First-principles data

HSE06 (on a learned potential's structures, which DFT didn't relax again where its forces were small, with any size correction from that potential's own relaxations, and in HSE06's lattice) gives LiNbO3-type lithium tantalate (ion: O, by: vacancy, directions: 1) (remark: here with no correction for the supercell's size) a migration barrier for O by vacancies along the easiest path, by HSE06 of 0.92 eV.